Calculated properties

cubic silicon pyrophosphate in Pa-3 by PBE0 => cell length a 7.670 Å; vs lab value: a = 7.46 Å (cubic high-temperature form, X-ray powder diffraction)
Ge2Sn2S3Se in R3m by GGA-PBEsol => cell length a 3.935 Å, unit cell dimension c 39.53 Å, density 5.241 g/cm3, average nearest-neighbor distance ⟨dNN⟩ 2.704 Å, shortest Sn–neighbor distance in the first coordination shell 2.750 Å, first-shell Sn bond distance (max.) 3.064 Å
antifluorite rubidium monoxide by rVV10 => cell length a 6.795 Å; vs lab value: a = 6.74 Å (fluorite, X-ray diffraction)
Ni2InO4 in I4_1/amd, magnesium atom occupying a nickel lattice site, 1 of 8 replaced by GGA-PBEsol => cell length a 5.995 Å, unit cell dimension c 8.446 Å, average distance from the dopant site to its 6 nearest neighbors 2.065 Å, ΔV_atom/V_atom 0.414 %
olivine-type Mg2GeSe4 by AM05 => cell length a 13.496 Å, unit-cell parameter b 7.860 Å, unit cell dimension c 6.322 Å
Ag2Bi2ZrO4Se2 in I4/mmm, -1.5% (001) biaxial strain by r²SCAN => cell length a 3.775 Å, unit cell dimension c 25.21 Å, density 8.754 g/cm3, average nearest-neighbor distance ⟨dNN⟩ 2.436 Å, shortest O–neighbor distance in the first coordination shell 2.261 Å, first-shell O bond distance (max.) 2.669 Å
zircon-type LuPO4 in I41/amd by r2SCAN+D3 => cell length a 6.774 Å, unit cell dimension c 5.945 Å; vs lab value: a = 6.798, c = 5.961 Å (zircon)
Hf2InN in P6_3/mmc, niobium atom occupying a hafnium lattice site, 1 of 16 replaced by r²SCAN => cell length a 3.221 Å, unit cell dimension c 14.81 Å, average distance from the dopant site to its 3 nearest neighbors 2.259 Å, ΔV_atom/V_atom -0.566 %
Y2CuGeBi in P6_3/mmc by r²SCAN => cell length a 4.268 Å, unit cell dimension c 15.10 Å
W3Co2Al3 in P-62m, -2.4% (11-20) biaxial strain by r²SCAN => cell length a 6.899 Å, unit cell dimension c 2.654 Å, density 11.07 g/cm3, average nearest-neighbor distance ⟨dNN⟩ 2.558 Å, shortest Co–neighbor distance in the first coordination shell 2.534 Å, first-shell Co bond distance (max.) 2.844 Å
defect chalcopyrite CdAl2Te4 in I-4 by GGA-PBEsol => cell length a 6.139 Å, unit cell dimension c 11.79 Å, density 5.058 g/cm3, average nearest-neighbor distance ⟨dNN⟩ 2.661 Å; vs lab value: a = 6.011, c = 12.21 Å (defect chalcopyrite, 298 K, structure uncertain), density = 5.1 g/cm³ (defect chalcopyrite, structure uncertain)
CaPt2O4 in P4_2/mmc, copper atom occupying a platinum lattice site, 1 of 8 replaced by r²SCAN => cell length a 5.734 Å, unit cell dimension c 5.616 Å, average distance from the dopant site to its 4 nearest neighbors 1.867 Å, ΔV_atom/V_atom 0.016 %